When Mg₃ScY₄ (P4/mmm, #123) is calculated with r2SCAN meta-GGA, the magnetic moment is 0.00 Bohr magnetons per atom.